- MoInZnO4 (Imma, #74), at 600 K: r2SCAN+U upper cut-off frequency enclosing 50% of the integrated spectral thermal conductivity κ(ω) 55 1/cm, upper cut-off frequency enclosing 90% of the integrated spectral thermal conductivity κ(ω) 140 1/cm
- UNiBa2O6 (Fm-3m, #225), at 300 K: r2SCAN+U upper cut-off frequency enclosing 50% of the integrated spectral thermal conductivity κ(ω) 72 1/cm, upper cut-off frequency enclosing 90% of the integrated spectral thermal conductivity κ(ω) 293 1/cm
- tau-manganese aluminum (P4/mmm, #123), at 300 K: r2SCAN meta-GGA upper cut-off frequency enclosing 50% of the integrated spectral thermal conductivity κ(ω) 151 1/cm, upper cut-off frequency enclosing 90% of the integrated spectral thermal conductivity κ(ω) 266 1/cm
- yttrium dititanate (Y2Ti2O7) (C2/m, #12), at 300 K: r2SCAN meta-GGA upper cut-off frequency enclosing 50% of the integrated spectral thermal conductivity κ(ω) 63 1/cm, upper cut-off frequency enclosing 90% of the integrated spectral thermal conductivity κ(ω) 317 1/cm
- Cu2SrO4 (I4_1/a, #88), at 300 K: r2SCAN meta-GGA upper cut-off frequency enclosing 50% of the integrated spectral thermal conductivity κ(ω) 66 1/cm, upper cut-off frequency enclosing 90% of the integrated spectral thermal conductivity κ(ω) 145 1/cm
- palladium sulfite (PdSO3) (P2_1/m, #11), at 600 K: r2SCAN+rVV10 upper cut-off frequency enclosing 50% of the integrated spectral thermal conductivity κ(ω) 57 1/cm
- Al4Gd4O11 (Pm, #6), at 600 K: r2SCAN meta-GGA upper cut-off frequency enclosing 50% of the integrated spectral thermal conductivity κ(ω) 62 1/cm, upper cut-off frequency enclosing 90% of the integrated spectral thermal conductivity κ(ω) 409 1/cm
- TiAsO4F (C2/c, #15), at 300 K: r2SCAN meta-GGA upper cut-off frequency enclosing 50% of the integrated spectral thermal conductivity κ(ω) 70 1/cm, upper cut-off frequency enclosing 90% of the integrated spectral thermal conductivity κ(ω) 287 1/cm
- lithium europium tetraphosphate (LiEuP4O12) (C2/c, #15), at 300 K: r2SCAN meta-GGA upper cut-off frequency enclosing 50% of the integrated spectral thermal conductivity κ(ω) 51 1/cm, upper cut-off frequency enclosing 90% of the integrated spectral thermal conductivity κ(ω) 167 1/cm
- In5AgS8 (P-42m, #111), at 300 K: r2SCAN+rVV10 upper cut-off frequency enclosing 50% of the integrated spectral thermal conductivity κ(ω) 32 1/cm, upper cut-off frequency enclosing 90% of the integrated spectral thermal conductivity κ(ω) 87 1/cm
- Rb6OTe2 (P-3m1), at 300 K: r2SCAN+rVV10 upper cut-off frequency enclosing 50% of the integrated spectral thermal conductivity κ(ω) 30 1/cm, upper cut-off frequency enclosing 90% of the integrated spectral thermal conductivity κ(ω) 76 1/cm
- titanium(IV) iodate (Ti(IO3)4) (P-1, #2), at 300 K: r2SCAN+rVV10 upper cut-off frequency enclosing 50% of the integrated spectral thermal conductivity κ(ω) 52 1/cm, upper cut-off frequency enclosing 90% of the integrated spectral thermal conductivity κ(ω) 317 1/cm
- CuU3O10 (P-1), at 600 K: r2SCAN meta-GGA upper cut-off frequency enclosing 50% of the integrated spectral thermal conductivity κ(ω) 48 1/cm, upper cut-off frequency enclosing 90% of the integrated spectral thermal conductivity κ(ω) 332 1/cm
- Mn2VSbO6 (P21/c), at 300 K: r2SCAN+U upper cut-off frequency enclosing 50% of the integrated spectral thermal conductivity κ(ω) 66 1/cm, upper cut-off frequency enclosing 90% of the integrated spectral thermal conductivity κ(ω) 235 1/cm
- CrMn2GeS6 (R3, #146), at 300 K: r2SCAN meta-GGA upper cut-off frequency enclosing 50% of the integrated spectral thermal conductivity κ(ω) 57 1/cm, upper cut-off frequency enclosing 90% of the integrated spectral thermal conductivity κ(ω) 146 1/cm
- CaMn2As2 (P-3m1), at 600 K: r2SCAN meta-GGA upper cut-off frequency enclosing 50% of the integrated spectral thermal conductivity κ(ω) 67 1/cm, upper cut-off frequency enclosing 90% of the integrated spectral thermal conductivity κ(ω) 134 1/cm
- BiGa3B4O12 (R32, #155), at 300 K: r2SCAN meta-GGA upper cut-off frequency enclosing 50% of the integrated spectral thermal conductivity κ(ω) 74 1/cm, upper cut-off frequency enclosing 90% of the integrated spectral thermal conductivity κ(ω) 215 1/cm
- V3MnS8 (P6_3mc, #186), at 300 K: r2SCAN meta-GGA upper cut-off frequency enclosing 50% of the integrated spectral thermal conductivity κ(ω) 50 1/cm, upper cut-off frequency enclosing 90% of the integrated spectral thermal conductivity κ(ω) 91 1/cm
- CaBaTe2 (R-3m, #166), at 600 K: r2SCAN+rVV10 upper cut-off frequency enclosing 50% of the integrated spectral thermal conductivity κ(ω) 47 1/cm, upper cut-off frequency enclosing 90% of the integrated spectral thermal conductivity κ(ω) 89 1/cm
- NbOI3 (C2), at 600 K: r2SCAN+rVV10 upper cut-off frequency enclosing 50% of the integrated spectral thermal conductivity κ(ω) 120 1/cm, upper cut-off frequency enclosing 90% of the integrated spectral thermal conductivity κ(ω) 750 1/cm
- cubic perovskite barium ruthenate (Pm-3m, #221), at 300 K: r2SCAN meta-GGA upper cut-off frequency enclosing 50% of the integrated spectral thermal conductivity κ(ω) 91 1/cm, upper cut-off frequency enclosing 90% of the integrated spectral thermal conductivity κ(ω) 251 1/cm
- chalcopyrite AlGaAs2 (I-42d, #122), at 600 K: r2SCAN meta-GGA upper cut-off frequency enclosing 50% of the integrated spectral thermal conductivity κ(ω) 44 1/cm, upper cut-off frequency enclosing 90% of the integrated spectral thermal conductivity κ(ω) 115 1/cm
- CoNi3Si8 (Pm-3m), at 600 K: r2SCAN meta-GGA upper cut-off frequency enclosing 50% of the integrated spectral thermal conductivity κ(ω) 143 1/cm, upper cut-off frequency enclosing 90% of the integrated spectral thermal conductivity κ(ω) 310 1/cm
- KZnBe3F9 (P-6c2), at 300 K: r2SCAN meta-GGA upper cut-off frequency enclosing 50% of the integrated spectral thermal conductivity κ(ω) 45 1/cm, upper cut-off frequency enclosing 90% of the integrated spectral thermal conductivity κ(ω) 248 1/cm
- dihafnium sulfide (Hf2S) (P6_3/mmc, #194), at 300 K: r2SCAN meta-GGA upper cut-off frequency enclosing 50% of the integrated spectral thermal conductivity κ(ω) 92 1/cm, upper cut-off frequency enclosing 90% of the integrated spectral thermal conductivity κ(ω) 134 1/cm
- In3Pt2 (P-3m1, #164), at 300 K: r2SCAN meta-GGA upper cut-off frequency enclosing 50% of the integrated spectral thermal conductivity κ(ω) 36 1/cm, upper cut-off frequency enclosing 90% of the integrated spectral thermal conductivity κ(ω) 84 1/cm
- ZrInAgS4 (Imma, #74), at 300 K: r2SCAN meta-GGA upper cut-off frequency enclosing 50% of the integrated spectral thermal conductivity κ(ω) 33 1/cm, upper cut-off frequency enclosing 90% of the integrated spectral thermal conductivity κ(ω) 139 1/cm
- FeMgF4 (Cmmm, #65), at 300 K: r2SCAN+U upper cut-off frequency enclosing 50% of the integrated spectral thermal conductivity κ(ω) 105 1/cm, upper cut-off frequency enclosing 90% of the integrated spectral thermal conductivity κ(ω) 274 1/cm
- indium phosphate (InPO4) (Pnma, #62), at 300 K: r2SCAN meta-GGA upper cut-off frequency enclosing 50% of the integrated spectral thermal conductivity κ(ω) 55 1/cm, upper cut-off frequency enclosing 90% of the integrated spectral thermal conductivity κ(ω) 183 1/cm
- YSc3O6 (P21/m), at 300 K: r2SCAN meta-GGA upper cut-off frequency enclosing 50% of the integrated spectral thermal conductivity κ(ω) 92 1/cm, upper cut-off frequency enclosing 90% of the integrated spectral thermal conductivity κ(ω) 256 1/cm
- HoAlO3 (Pnma), at 300 K: r2SCAN meta-GGA upper cut-off frequency enclosing 50% of the integrated spectral thermal conductivity κ(ω) 73 1/cm, upper cut-off frequency enclosing 90% of the integrated spectral thermal conductivity κ(ω) 302 1/cm
- Mg30CuCaO32 (P4/mmm, #123), at 300 K: r2SCAN meta-GGA upper cut-off frequency enclosing 50% of the integrated spectral thermal conductivity κ(ω) 70 1/cm, upper cut-off frequency enclosing 90% of the integrated spectral thermal conductivity κ(ω) 262 1/cm